First-principles data

r²SCAN gives Ag7Cu (space group #69) a formation enthalpy of 0.0 eV/atom.
MACE-MPA-0 (machine-learned potential) gives Pd3Ag2AuO6 (space group #10) a formation enthalpy of -0.4 eV/atom.
r²SCAN predicts that ThFeAsN (space group #129) has a formation enthalpy of -1.3 eV/atom.
r²SCAN predicts that Ca2HfSnO6 (space group #14) has a formation enthalpy of -3.1 eV/atom.